First-principles data

1. SrY2O4 (space group Fd-3m), N on O's site, in the growth that favours it most: r2SCAN with HSE06 band edges formation energy with Fermi level in mid gap 1.83 eV
2. orthorhombic intermetallic IrPtSn2 (space group Pmma): DFT-r2SCAN states at the Fermi level per eV per atom of its element (Pt 5d) 0.21, states at the Fermi level per eV per atom of its element (Ir 5d) 0.44, states at the Fermi level per eV per atom of its element (Sn 5s) 0.051, states at the Fermi level per eV per atom of its element (Sn 5p) 0.30
3. rhombohedral Sc8CN3 (space group R-3m): DFT-r2SCAN electrons outside the atoms per formula unit 2.64
4. trigonal thallium strontium zinc fluoride (Tl3SrZn2F9) (space group P-3m1): r2SCAN shifted to the HSE06 gap onset of direct absorption at 1 per μm 5.26 eV, computed onset above band gap 0.08 eV, onset of direct absorption at 10 per μm 5.58 eV, direct absorption at 589 nm 0.00 per μm, efficiency of an ideal solar cell 0.5 μm thick by direct absorption 0.0 %
5. Li8TaNb7O24 (space group R3), (10-10) surface, ending in 4 O over Li4TaNb3O4, from the bulk band edges: DFT-r2SCAN surface ionization energy 8.32 eV
6. monoclinic TeBr4 (tellurium(IV) bromide) (space group C2/c): r2SCAN+rVV10 computed band gap 2.43 eV
7. tetragonal Ag6CrSiO8 (space group I41/amd): DFT-r2SCAN formation energy -1.14 eV per atom
8. monoclinic C10H16ClN (space group P21): r2SCAN+rVV10 elastic constant (C46) 1.1 GPa